Computed values

[r2SCAN] AlGa2N3 in #44: largest shear thickness coupling k2 = 1.2 %, largest clamped film e31f = 0.44 C/m², largest harvesting figure = 2.3 GPa
[r2SCAN] TaCu3Se3S in #160: largest shear thickness coupling k2 = 1.2 %, largest clamped film e31f = 0.14 C/m², largest harvesting figure = 0.34 GPa
[r2SCAN] Y3Cu3Sb4 in I-43d: largest shear thickness coupling k2 = 3.7 %, largest clamped film e31f = 0.80 C/m², largest harvesting figure = 2.3 GPa
[r²SCAN+rVV10 and r²SCAN] ordered ZnTe0.8S0.2 in #44: largest shear thickness coupling k2 = 0.1 %, largest clamped film e31f = 0.06 C/m², largest harvesting figure = 0 GPa
[r²SCAN+rVV10 and r²SCAN] MgBa2P2 in #36: largest shear thickness coupling k2 = 4.8 %, largest clamped film e31f = 0.52 C/m², largest harvesting figure = 1.9 GPa
[r²SCAN+U and HSE06] strontium cobalt vanadate (SrCo2V2O8) in #110: largest shear thickness coupling k2 = 1.9 %, largest clamped film e31f = 0.12 C/m², largest harvesting figure = 0.13 GPa
[r2SCAN] silver sesquioxide (Ag2O3) in #43: largest shear thickness coupling k2 = 1.3 %, largest clamped film e31f = 0.29 C/m², largest harvesting figure = 1.1 GPa
[r²SCAN+rVV10 and r²SCAN] SrBr2·6H2O in P321: largest shear thickness coupling k2 = 0.1 %, largest clamped film e31f = 0.04 C/m², largest harvesting figure = 0.03 GPa